DFT results

Nb2Ta2C3 [R3m, No. 160] by PET-MAD-S 1.6 (machine-learned potential) -> conventional cell volume (hexagonal axes, Z = 3) 261.2 Å³, volume per atom 12.44 Å³
omeiite (OsAs2) by BLYP -> volume of the unit cell 110.7 Å³, number of formula units Z 2, volume per atom 18.45 Å³
VTi2Zr2N5 [Immm, No. 71] by DFT-PBE (remark: not the ground state) -> volume of the conventional unit cell (Z = 2) 212.4 Å³
germanium diiodide (GeI2) [R-3, No. 148] by r²SCAN+D4 -> unit cell volume (hexagonal axes, 27 atoms) 1005 Å³
AlCr3O6 [C2] by r²SCAN+U -> unit cell volume 376.4 Å³, number of formula units Z 4
Mn2Zn3O7 [Cmc2_1, No. 36] by r²SCAN+U -> unit cell volume 458.9 Å³, number of formula units Z 4, volume per atom 9.560 Å³
NaK2BAs2 [Immm, No. 71] by r²SCAN+rVV10 -> volume of the conventional unit cell (Z = 2) 350.3 Å³
SnZrMg4O8 [P2/m, No. 10] by DFT-r2SCAN -> cell volume 157.5 Å³, number of atoms in the cell 14
RhNiHf4 [F-43m, No. 216] by DFT-r2SCAN -> volume of the unit cell (96 atoms) 1784 Å³
hcp cobalt [P6_3/mmc, No. 194] by DFT-r2SCAN -> cell volume 21.27 Å³, number of atoms in the cell 2, volume per atom 10.64 Å³
Ir2RuWO8 [Cmmm, No. 65] by PET-OMat-S (machine-learned potential) -> volume of the unit cell 268.0 Å³, number of formula units Z 2
Al4Cu [Immm, No. 71] by PET-MAD-S 1.6 (machine-learned potential) -> cell volume 148.5 Å³, number of atoms in the cell 10
Ni3Ga2Al [P4/mmm] by DFT (LDA) -> unit cell volume (6 atoms) 68.79 Å³, volume per atom 11.47 Å³
AlTeBr3Cl4 [P6_3mc, No. 186] by r²SCAN+D4 -> unit cell volume 639.5 Å³, number of atoms in the cell 18
GeV2Se5 [P2_1/m, No. 11] by r²SCAN+rVV10 -> cell volume (16 atoms) 346.6 Å³, volume per atom 21.66 Å³
In6SeS [P2/m, No. 10] by DFT-HSE06 -> volume of the unit cell 210.8 Å³, number of atoms in the cell 8, volume per atom 26.35 Å³